Simulation summary

Within r2SCAN+U, Sr$_3$CoPtO$_6$ in C2/c is found to have an energy above hull of 0.0 meV/atom, a density of 6.80 g/cm³ and a formation energy with spin-orbit coupling of -2.266 eV/atom.
C$_{13}$H$_{18}$Cl$_2$FeN$_4$O in P1 was studied in r2SCAN+rVV10, where its energy above hull equals 175 meV/atom, its cohesive energy equals 4.63 eV/atom and its density equals 1.59 g/cm³.
Within r²SCAN, Ag$_2$UO$_2$(SeO$_3$)$_2$ in P2$_1$/c is found to have an energy above hull of 0.0 meV/atom, a cohesive energy of 4.45 eV/atom, a density of 6.01 g/cm³ and a formation energy with spin-orbit coupling of -1.457 eV/atom.
C10H24Br2GeP2 in C2/c was studied in r2SCAN+rVV10, where its energy above hull equals 43 meV/atom, its cohesive energy equals 4.00 eV/atom and its density equals 1.89 g/cm³.
Cs$_3$Tl$_2$InCl$_6$ in C2/m was studied in r2SCAN+rVV10, where its energy above hull equals 76 meV/atom, its cohesive energy equals 3.15 eV/atom, its density equals 4.31 g/cm³ and its formation energy with spin-orbit coupling equals -1.654 eV/atom.
Within r²SCAN, Na$_2$MgTeS$_4$ in Imma is found to have an energy above hull of 74 meV/atom, a cohesive energy of 3.20 eV/atom, a density of 3.25 g/cm³ and a formation energy with spin-orbit coupling of -0.951 eV/atom.
C$_{15}$H$_{17}$N$_3$O$_2$ in P$\bar{1}$ was studied in r2SCAN+rVV10, where its energy above hull equals 189 meV/atom, its cohesive energy equals 4.88 eV/atom and its density equals 1.41 g/cm³.
K$_5$NaO$_3$ in C2/m was studied in r²SCAN, where its energy above hull equals 88 meV/atom, its cohesive energy equals 2.65 eV/atom and its density equals 2.09 g/cm³.
Within r²SCAN, CaGe(PO$_4$)$_2$ in C2/m is found to have an energy above hull of 0.0 meV/atom, a cohesive energy of 5.47 eV/atom and a density of 3.64 g/cm³.
Ba$_5$Ru$_2$O$_{10}$ in P6$_3$/mmc was studied in r²SCAN, where its energy above hull equals 9 meV/atom, its cohesive energy equals 5.36 eV/atom and its density equals 6.31 g/cm³.
Tl4Dy3ScS8 in R-3m was studied in r2SCAN+rVV10 (remark: 4f levels left out), where its energy above hull equals 9 meV/atom, its density equals 6.68 g/cm³ and its formation energy with spin-orbit coupling equals -1.663 eV/atom.
Within r2SCAN+rVV10, Nb$_3$I$_7$Br in Cm is found to have an energy above hull of 17 meV/atom, a cohesive energy of 3.61 eV/atom, a density of 5.97 g/cm³ and a formation energy with spin-orbit coupling of -0.685 eV/atom.
Within r2SCAN+U, SrCrAsO$_6$ in P312 is found to have an energy above hull of 113 meV/atom and a density of 4.57 g/cm³.
Within r²SCAN, K$_5$ReO$_6$ in C2/m is found to have an energy above hull of 0.0 meV/atom, a cohesive energy of 4.25 eV/atom, a density of 4.00 g/cm³ and a formation energy with spin-orbit coupling of -1.839 eV/atom.
Within r2SCAN+rVV10, hexagonal ZnTe in P6$_3$mc is found to have an energy above hull of 6 meV/atom, a cohesive energy of 2.62 eV/atom, a density of 5.70 g/cm³ and a formation energy with spin-orbit coupling of -0.519 eV/atom. In the lab, ZnTe (F-43m) shows a cohesive energy of 109 kcal/mol, a density of 5.54 g/cm³ (286 K) and a formation enthalpy of -28.1 kcal/mol, or -0.609 eV/atom (298 K).
Within r²SCAN, NpAmO$_5$ in C2/c is found to have an energy above hull of 59 meV/atom, a cohesive energy of 5.94 eV/atom, a density of 8.59 g/cm³ and a formation energy with spin-orbit coupling of -3.059 eV/atom.